DFT results

We ran r2SCAN with independent particles and HSE06's gap, at 589 nm on TaW2ReS8 [Amm2, #38] and found that its refractive-index anisotropy Δn at 589 nm (when below the direct energy gap) is 1.125 and its refractive index at 589 nm (for photon energies below the direct gap) is 3.64.

When Ga2Al2GeO8 [C2/m] is calculated with DFT-r2SCAN, the stiffness coefficient c46 is -10.4 GPa.

We ran DFT-r2SCAN on Sc2ZrPd3 [P4/mmm, #123] and found that its Fermi-level density of states is 0.68 per eV per atom.

When TiPd4Sn [C2/m, #12] is calculated with DFT-r2SCAN, the D(E_F) with spin-orbit interaction is 0.52 per eV per atom.

We ran DFT-r2SCAN on PdGaSb [F-43m, #216] and found that its occupied Sb 5s band center relative to the Fermi level is -9.67 eV, its occupation n_5p per Sb atom is 3.2 and its occupied Sb 5p band center relative to the Fermi level is -3.86 eV.

When Ca(N3)2 [Fddd] is calculated with DFT-r2SCAN, the Ca-projected ⟨ω_ph⟩ is 188 cm-1 and the N-projected ⟨ω_ph⟩ is 651 cm-1.

We ran r2SCAN+rVV10 on ZnC2O4N4H6 [Pc] and found that its averaged Zn self-IFC is 173 N/m, its averaged C self-IFC is 919 N/m, its averaged O self-IFC is 411 N/m, its averaged N self-IFC is 787 N/m and its averaged H self-IFC is 266 N/m.

When Cu6CoF12 [P-1] is calculated with r2SCAN+U, the stiffness coefficient c24 is 5.4 GPa, the stiffness coefficient c25 is -1.2 GPa, the stiffness coefficient c26 is -10.5 GPa, the stiffness coefficient c34 is -9.5 GPa, the stiffness coefficient c35 is -1.0 GPa and the stiffness coefficient c36 is -9.2 GPa.

We ran DFT-r2SCAN on CaZrRh [P4/nmm, #129] and found that its unscreened free-carrier plasma energy ħω_p is 3.04 eV, its smallest principal Drude plasma energy ħω_p is 1.69 eV, its lowest plasmon energy is 11.77 eV, its −Re(ε)/Im(ε) at a wavelength of 633 nm is 0.15, its opaque-surface solar absorptance α_sol is 50 % and its daylight transmission at 10 nm thickness is 39 %.

We ran r2SCAN with HSE06 band edges on the S_Hg defect in Hg2ZnS3 [Cmc21, #36] (remark: further charges may be stable) and found that its no-phonon line energy for electron trapping by the defect in charge state +1 is 0.71 eV, its relaxation energy E_rel (electron capture, initial charge +1) is 0.43 eV, its average vibrational quantum for electron capture by a centre of charge +1 is 20 meV and its classical nonradiative multiphonon (NMP) barrier for electron capture in charge state +1 is 0.05 eV.

When MgTaPt6 [Cmmm, #65] is calculated with DFT-HSE06, the DOS within ~0.4 eV of E_F is 0.610 states/eV per atom, the shear modulus (VRH average) is 95.22 GPa, the modulus of elasticity (Hill average) is 252.3 GPa, the max. Γ phonon freq. (computed cell) is 273.6 cm-1, the alloy formation enthalpy from the I4/mmm parent compounds TaPt3 and MgPt3 is 4.432 meV per atom and the polycrystalline Poisson's ratio ν (Hill average) is 0.325.

We ran DFT-r2SCAN on SrSc5Al3 [P63/mcm, #193] and found that its Curie point is 70 K, its magnetic transition temperature from mean-field theory (MFT) is 120 K, its T_CW is 120 K and its magnon bandwidth W is 177 meV.

We ran DFT-HSE06 on SnZn3Te4 [P-43m] and found that its lowest Γ-point phonon frequency excluding acoustic modes (imaginary reported as negative) is 36.02 cm-1.

We ran DFT-r2SCAN on BiVO4 [Pbcn] and found that its effective mass of holes in the c direction is 0.61 m₀, its hole effective mass along the b axis is 1.4 m₀ and its m_h* (∥ a) is 3.2 m₀.

When Ag2CdGeS4 [Pna21, #33] is calculated with DFT-r2SCAN, the Frohlich parameter (hole) is 1.2 and the dimensionless Fröhlich coupling strength for conduction electrons is 0.46.

We ran r2SCAN with HSE06 band edges on the ZrRuSi/gallium antimonide (001) interface (remark: this method failed its lab check) and found that its n-type barrier height is 0.53 eV and its p-type barrier height is 0.01 eV.